Computed values

r2SCAN gives ScTaO4 (scandium tantalate) [I-4m2, tetragonal] an energy of formation of -3.46 eV per atom.
PBEsol gives BiPb2NbO6 [Amm2] an energy of formation of -1.71 eV per atom.
HSE06 predicts that Cu3FrS2 [P-3m1, trigonal] has an energy of formation of -0.66 eV per atom.
r2SCAN+rVV10 predicts that Ag2CdSnBr6 [R3] has an energy of formation of -0.70 eV per atom.
optB88-vdW predicts that VOCl (vanadium(III) oxide chloride) [Pmmn, orthorhombic] has an energy of formation of -2.06 eV per atom. When VOCl (Pmmn) is measured, the formation enthalpy is -144 kcal/mol, or -2.08 eV/atom (298 K).
r2SCAN+rVV10 gives In2O5Sn2 [C2/c, monoclinic] an energy of formation of -1.65 eV per atom.
RPA@r2SCAN gives BaSrO4 [C2/m] (1 + 1 superlattice) an energy of formation of -2.14 eV per atom.
SevenNet-l3i5 (machine-learned potential) predicts that CdIrNiZr [F-43m, cubic] has an energy of formation of -0.38 eV per atom.